DFT results

triclinic Al₃TiO₆ in #1 | r2SCAN+U | shear modulus: 126 GPa | Young's modulus: 321 GPa
β-Si3N4 in P63/m, Mg on Si's site next to Mg on Si's site | HSE06 (remark: Mg_Si–Mg_Si(-4) may not be converged) | ε(3-/4-) − E_v: 3.15 eV | E_c − ε(3-/4-): 2.62 eV